K$_{2}$VI$_{3}$F [#71] by r2SCAN (remark: another spin order may be lower) => net magnetic moment 3.00 μB per formula unit
orthorhombic Bi$_{2}$S$_{3}$ by r²SCAN+D4 => magnetic moment per formula unit 0.00 μB